Simulation summary

compound  symmetry  system  method  remark  result
Ge3SSe3Te2  P3m1, trigonal  -  r²SCAN+D3(BJ)  -  density of states within about 0.2 eV of the Fermi level 0.424 states/eV per atom
SnZrSe2Te2  Cm, monoclinic  -3.6% biaxial strain in the (100) plane, other dimensions held  DFT (LDA)  -  density of states within about 0.2 eV of the Fermi level 0.271 states/eV per atom
Nb2VRh  P4/mmm, tetragonal  +3% biaxial strain in the (001) plane  revTPSS  -  density of states within about 0.2 eV of the Fermi level 0.933 states/eV per atom; mean Fermi velocity 2.993 10⁵ m/s; energy relative to the unstrained cell 26.40 meV/atom; mean in-plane stress, positive in tension 8.899 GPa
HfAlGe  Cmcm  -  DFT (PBEsol)  -  density of states within about 0.2 eV of the Fermi level 0.434 states/eV per atom
TaWCo6  I4mm, tetragonal  -  vdW-DF  -  density of states within about 0.2 eV of the Fermi level 1.076 states/eV per atom
WNi2  Immm, orthorhombic  (110) face, 8.5 Å film  WC  -  density of states within about 0.2 eV of the Fermi level 0.649 states/eV per atom
Zr3Au5  P4/mmm, tetragonal  -  MN15-L  -  density of states within about 0.2 eV of the Fermi level 0.732 states/eV per atom
Au6In3Sb2  P21/c, monoclinic  (010) face, 11.3 Å film  DFT (PBEsol)  doubtful  density of states within about 0.2 eV of the Fermi level 0.309 states/eV per atom